Computed values

Cu1 Ga1 Se2 [P3m1] by r2SCAN -> phonon band center 147 1/cm, Debye temperature from the first moment of the phonon density of states 282 K, widest gap in the phonon density of states 42 1/cm, zero-point energy (ZPE) 27.4 meV atom⁻¹, heat capacity per unit mass at constant volume and 298 K 0.326 kJ/(kg K); vs measured: Cu1 Ga1 Se2 (chalcopyrite, I-42d): Debye temperature = 275 K